{"formula": "hexagonal intermetallic LaMgZn", "sg": "P-62m", "xc": "r2SCAN", "hull distance [meV atom⁻¹]": 0.0, "cohesive energy Ec [eV per atom]": 2.66, "total density of states (TDOS) at EF [per eV per atom]": 0.85, "unrenormalized Sommerfeld coefficient γ0 [mJ/(mol K²)]": 6.00, "theoretical density [g/cm3]": 5.01}
{"formula": "TiTaNb2N4", "sg": "P4mm", "case": "on the lattice of HfTaNb2N4", "xc": "PBEsol+DMFT", "remark": "doubtful: differences from other cells or methods may come from unequal k-meshes, smearings or other settings", "Sommerfeld coefficient γ [mJ/(mol K²)]": 9.776}
{"formula": "Ag2PaBr8", "sg": "C2/m", "xc": "r²SCAN+rVV10", "hull distance [meV atom⁻¹]": 54, "cohesive energy Ec [eV per atom]": 3.26, "total density of states (TDOS) at EF [per eV per atom]": 0.17, "unrenormalized Sommerfeld coefficient γ0 [mJ/(mol K²)]": 4.3, "theoretical density [g/cm3]": 4.98, "ΔHf (incl. SOC) [eV per atom]": -0.983}
{"formula": "orthorhombic intermetallic Ba3Pt3Sn", "sg": "Cmcm", "xc": "r2SCAN", "hull distance [meV atom⁻¹]": 89, "cohesive energy Ec [eV per atom]": 4.61, "total density of states (TDOS) at EF [per eV per atom]": 0.65, "unrenormalized Sommerfeld coefficient γ0 [mJ/(mol K²)]": 10.71, "theoretical density [g/cm3]": 9.24, "ΔHf (incl. SOC) [eV per atom]": -0.797}
{"formula": "orthorhombic YFeSc2O6 (yttrium iron scandium oxide)", "sg": "Pna21", "xc": "PET-OMat, harmonic, on a structure that the potential relaxed and DFT didn't", "first phononic band gap edge ratio from a machine-learned interatomic potential (upper/lower, 1 when there is no gap)": 1, "ZPE (MLIP) [meV atom⁻¹]": 62.5, "vibrational entropy at 298 K from a machine-learning potential [J/(mol K)]": 198}
{"formula": "tetragonal WVO4 (tungsten vanadium oxide)", "sg": "I41md", "case": "+3% uniaxial strain along [100]", "xc": "PBEsol+DMFT", "Sommerfeld coefficient γ [mJ/(mol K²)]": 13.608}
{"formula": "ZrGeSb", "sg": "P4/nmm", "xc": "r2SCAN", "isochoric molar heat capacity at 50 K [J/(mol K)]": 22.2, "isochoric molar heat capacity at 100 K [J/(mol K)]": 51.0, "isochoric molar heat capacity at 200 K [J/(mol K)]": 67.5, "isochoric molar heat capacity at 298 K [J/(mol K)]": 71.4, "isochoric molar heat capacity at 600 K [J/(mol K)]": 74.1, "isochoric molar heat capacity at 1000 K [J/(mol K)]": 74.4}
{"formula": "BaNiO3-type BaTiSe3", "xc": "PBEsol+DMFT", "Sommerfeld coefficient γ [mJ/(mol K²)]": 2.685}